Computed values

| Crystal | Space group | Theory | Remark | Result |
|---|---|---|---|---|
| PuMn2CsCl8 | R-3, rhombohedral | r²SCAN+U | - | total spin moment per formula unit 15.0 μB |
| NiCo4Ge2 | R-3m | HSE06 | doubtful: the cells may be in different spin or electronic states, so their differences needn't come from the stated change; another spin order may be lower | total magnetic moment 5.93 μB per formula unit |
| Mo2BaO6 | C2/m, monoclinic | r²SCAN | - | magnetic moment 0.00 μB per formula unit |
| CrCuBaTeS2 | P21/m, monoclinic | r²SCAN+rVV10 | another spin order may be lower | total magnetic moment 3.0 μB/formula unit |